Computed values

Al2Mo [Cmmm, #65] by r2SCAN => volume of the unit cell (Z = 4) 180.3 Å³, volume per atom 15.02 Å³
Fe3RuZn4 [P4/mmm, #123] by HSE06 (remark: doubtful: the cell isn't fully relaxed) => volume of the unit cell 109.8 Å³, number of formula units Z 1
Li2VBr4 [Cmmm] by r²SCAN+U+rVV10 => unit-cell volume 317.8 Å³, number of formula units Z 2, volume per atom 22.70 Å³
AuInTi6 [Pm-3, #200] by r2SCAN => conventional cell volume 137.4 Å³, number of atoms in the cell 8, volume per atom 17.17 Å³
BrF5Sr [P2_1/m, #11] by PBE0 => volume of the conventional unit cell (14 atoms) 274.5 Å³
Zr2CoNi [P-1] by r2SCAN => unit cell volume 129.9 Å³, number of atoms in the cell 8
La2O9W2 [P-1, #2] by r2SCAN => unit-cell volume 350.7 Å³, number of formula units Z 2
ZnGaSnSb3 [Imm2] by PET-OMat-S (machine-learned potential) => conventional cell volume (Z = 2) 384.0 Å³
BGaN2 [P-4m2, #115] by r²SCAN+D4 => unit cell volume 33.53 Å³, number of atoms in the cell 4
MnNiPd4 [P-1, #2] by MACE-MPA-0 (machine-learned potential) => cell volume (Z = 1) 87.90 Å³
O4SnV [I4_1md, #109] by MACE-MPA-0 (machine-learned potential) => conventional cell volume (Z = 4) 273.8 Å³
Cs2ZnGe3Te8 [P212121] by AM05 => volume of the unit cell (Z = 4) 2145 Å³